DFT results

| compound | symmetry | method | result |
|---|---|---|---|
| FeNi3 | I4/mmm | EAM (force field) | volume of the unit cell (8 atoms) 88.73 Å³; volume per atom 11.09 Å³ |
| Ir2BaBP | I4mm | DFT-HSE06 | unit cell volume (Z = 2) 185.2 Å³ |